First-principles data

TaMoS4 (Pm) | r2SCAN+rVV10 | elastic stiffness C44 14.7 GPa | elastic stiffness C55 14.0 GPa | elastic stiffness C66 81.1 GPa | elastic stiffness C15 -3.4 GPa | elastic stiffness C25 2.7 GPa | elastic stiffness C35 0.2 GPa
trigonal YLuTa2N4 (P-3m1, No. 164), superlattice with 1/1 periodicity | r2SCAN+rVV10 | mean density of states in a window of roughly ±0.4 eV centred on E_F 0.031 states/eV per atom
tetragonal Ni2FeAl (I4/mmm, No. 139) | r²SCAN | crystallographic density D_x 7.16 g/cm^3
orthorhombic ZrMoGe (Pnma, No. 62), (100) face, film thickness 7.0 Å | GGA-PBEsol | surface formation energy 2.9 J m-2
tetragonal BiSeO (I4/mmm, No. 139), +1% uniaxial deformation along [001] | GGA-PBEsol | E_strain 0.533 meV per atom | applied uniaxial stress (σ > 0 for tension) 0.959 GPa
La2Pt3 (Fdd2) | r²SCAN | V/N 22 Å^3/atom
tetragonal Cs2CaMgBi2 (P-4m2, No. 115) | r2SCAN+rVV10 | NN Ca–Bi separation 3.12 Å | NN Mg–Bi separation 3.12 Å | NN Cs–Bi separation 3.99 Å
monoclinic CuMnRhO6 (C2/c, No. 15) | r²SCAN | average spin moment per Cu atom including induced moments 1.05 Bohr magnetons | average spin moment per Mn atom including induced moments 2.73 Bohr magnetons | average spin moment per Rh atom including induced moments 2.09 Bohr magnetons
monoclinic TlGeTe2 (P21/c, No. 14), temperature: 300 | r2SCAN+rVV10 | highest principal lattice thermal conductivity (LTC) at 300 K from an r2SCAN phonon BTE calculation 0.35 W/m-K | average lattice thermal conductivity κ_L at 300 K without isotope scattering (Boltzmann transport equation, r2SCAN) 0.28 W/m-K | four-phonon (4ph) share of scattering among the phonons responsible for heat transport at 300 K from the Peierls–Boltzmann equation in r2SCAN 18.4 % | phonon mean free path at 50% cumulative lattice thermal conductivity at 300 K (BTE, r2SCAN) 13.0 nm | r2SCAN phonon thermal conductivity in the a direction at 300 K from Boltzmann transport theory 0.25 W/m-K | κ_ph(300 K) parallel to b from the Peierls–Boltzmann equation at the r²SCAN level 0.22 W/m-K
rhombohedral YRu2NiGa4 (R-3m, No. 166), at the lattice parameters of YCo2NiGa4 | HSE03 | computed band gap 0.0 eV
β-K2Hg3Ge2S8 | r2SCAN+rVV10 and r2SCAN (remark: signs depend on the cell's orientation) | piezoelectric charge coefficient d34 7.7 pC/N | piezoelectric charge coefficient d36 2.4 pC/N
orthorhombic Ca5TiN4F2 (Amm2, No. 38) | r²SCAN | avg. Bader vol. (Ca) 13.2 Å³ | avg. Bader vol. (Ti) 8.8 Å³ | avg. Bader vol. (N) 20.0 Å³ | avg. Bader vol. (F) 16.0 Å³
rhombohedral Li2TlAsI6 (R-3, No. 148) | optB88-vdW | elastic stiffness coefficient c13 8.62 GPa | elastic stiffness coefficient c33 14.56 GPa | elastic stiffness coefficient c44 6.65 GPa | ν_H 0.275 | longitudinal wave velocity of the polycrystalline aggregate 2.243 km/s | speed of sound (shear waves, polycrystal) 1.250 km/s
orthorhombic red copper oxide (Cmcm, No. 63) | r2SCAN shifted to the HSE06 gap | computed absorption onset relative to the band gap 0.51 eV | direct absorption onset at α = 10 μm⁻¹ 3.30 eV | coefficient of direct absorption for 589 nm light 0.00 per μm | maximum theoretical PV efficiency for a 0.5-micrometer-thick absorber (direct absorption only) 10.0 %
rhombohedral Mg3Pd4Sb (R-3m, No. 166) | r²SCAN (remark: metallic, and in good metals electrons carry most of the heat) | B/G ratio 2.83 | compressional wave velocity 4.57 km/s | sound velocity v_T (shear mode) 2.24 km/s | Debye velocity 2.52 km/s | T_D 295 K | κ_ph,min 0.78 W/m-K
orthorhombic Mg8ZnIn2 (Immm, No. 71) | r²SCAN | imaginary part of the dielectric constant due to interband transitions at 0.5 eV 63 | imaginary part of the dielectric constant due to interband transitions at 0.75 eV 43 | imaginary part of the dielectric constant due to interband transitions at 1 eV 33 | imaginary part of the dielectric constant due to interband transitions at 1.25 eV 67 | imaginary part of the dielectric constant due to interband transitions at 1.5 eV 62 | imaginary part of the dielectric constant due to interband transitions at 2 eV 32
Mn5Fe5C4 (P1) | r²SCAN | plasma energy ħω_p 2.20 eV | rms Fermi velocity ⟨v_F²⟩^(1/2) 2.05 ×10⁵ m/s | bulk resistivity × electron mean free path 22.8 ×10⁻¹⁶ Ω m² | minimum plasma frequency 2.07 eV | ω_p,max 2.33 eV | electrical resistivity times electron mean free path (ρ·λ) for transport along the best axis 20.9 ×10⁻¹⁶ Ω m²
triclinic LiPbP3O9 (P-1, No. 2), at 300 kelvin | r²SCAN | lattice heat conductivity 1.3 W/m-K | κ_L (isotopically pure) 1.3 W/m-K | lattice contribution to the thermal conductivity with 100 nm grains 1.2 W/m-K | C_V/V 2.13 MJ/(m³ K)
orthorhombic NbRuPtPd (Pmmm, No. 47) | GGA-PBEsol | bulk modulus K 273 GPa
B1 magnesium monoxide, N on the O site complexed with a vacant Mg site (N(O)–Va(Mg)) | HSE (remark: N_O–v_Mg(+5) may not be converged; N_O–v_Mg can rearrange into a lower defect; N_O(+4) may not be converged) | E_bind ((N(O)-Va(Mg)) (q = +5) from N(O) (q = +4) + Va(Mg) (q = +1), isolated defects minus complex) 5.36 eV
rhombohedral CrVMo2O6 (R3, No. 146) | r2SCAN+U | total magnetic moment per atom 0.0 μB/atom
tetragonal Pd3Sb (I4/mmm, No. 139) | r²SCAN | imaginary part of the dielectric constant due to interband transitions at 3 eV 10 | imaginary part of the dielectric constant due to interband transitions at 5 eV 7.4
tetragonal LaScSn (I4/mmm, No. 139) | r²SCAN | V/N 30 Å^3/atom
CdI2-type hafnium(IV) selenide | rev-vdW-DF2 | wavenumber of the lowest-lying optical phonon at the Brillouin zone centre (negative if imaginary) 96.99 cm⁻¹
trigonal Hf2SnS6 (P-3m1, No. 164), pressure: 1.5 GPa | r2SCAN+D3(BJ) | V/N 22 Å^3/atom
cubic Sr2CrNbO6 (Fm-3m, No. 225), (100) face, top layer Sr2O2, then CrNbO4, from the bulk band edges | r2SCAN+U | surface ionization potential 3.3 eV
tetragonal Cs2CdTiO4 (I-4, No. 82) | HSE | computed band gap 4.8 eV
α-LiGaO2 (R-3m) | r²SCAN | electron effective mass 0.43 m0
W2NiPt8 (C2/m) | r2SCAN + SOC | W orbital moment for magnetization along the b axis -0.003 Bohr magnetons
trigonal Co2PbGe2 (P-3m1, No. 164) | LDA | wavenumber of the lowest-lying optical phonon at the Brillouin zone centre (negative if imaginary) 18.59 cm⁻¹
rhombohedral Cs3CaNp3S8 (R-3m, No. 166) | r2SCAN+rVV10 | Ca NQCC (absolute value) 1.23 MHz | position of the highest-frequency peak in the calcium NQR spectrum 0.263 MHz
monoclinic Ag3GeBr2F6 (C2/m, No. 12) | r²SCAN | J_s 0.043 T | degree of spin polarisation at the Fermi energy -49 %